Computed values

Q: What does r2SCAN give for YTiFe4 (F-43m)?
A: The magnetic moment per formula unit is 6.91 μB.